Calculated properties

HSE06 predicts that Ga2BaO4 (Cmc2_1) has an electronic permittivity of 3.14, a refractive index of 1.77, a birefringence of 0.041, a reflectance below the gap of 0.078 and an electronic polarisability of 10.6 Å³ per formula unit.
r2SCAN+rVV10 predicts that C3H4CuN3S (P21/c) has a rms displacement at 298 K (S, a) of 0.127 Å, a rms displacement at 298 K (S, b) of 0.118 Å and a rms displacement at 298 K (S, c) of 0.102 Å.
r2SCAN gives MgSm2Se4 (Fd-3m) (remark: 4f moments left out) a net moment of 0.0 μB/atom.
r2SCAN gives Cu5Sr2Ge3 (Ibam) a plasma frequency of 3.27 eV, a rms Fermi velocity of 4.46 ×10⁵ m/s, a resistivity times mean free path of 22.2 ×10⁻¹⁶ Ω m², a lowest plasma frequency of 3.08 eV, a highest plasma frequency of 3.59 eV and a resistivity times mean free path along best axis of 17.9 ×10⁻¹⁶ Ω m².
r2SCAN gives Pd4NbMg3 (P4/mmm) an absorption of a small sphere in water (400 to 700 nm) of 21 μm²/μm³ and an absorption of a small sphere in water (700 to 1350 nm) of 4.1 μm²/μm³.
r2SCAN gives MgS (P6_3mc) a mean on site force constant (Mg) of 114 N/m and a mean on site force constant (S) of 126 N/m.
PBEsol predicts that Y2TeH4 (R-3m) (remark: doubtful) has a static permittivity of 18.
HSE06 predicts that ZrSiNbN3 (P3m1) has an elastic constant C33 of 552.4 GPa, an elastic constant C44 of 187.0 GPa, a Poisson's ratio (Hill average) of 0.270, a longitudinal speed of sound in a polycrystal of 8.389 km/s, a transverse speed of sound in a polycrystal of 4.707 km/s and an elastic Debye temperature of 725.9 K.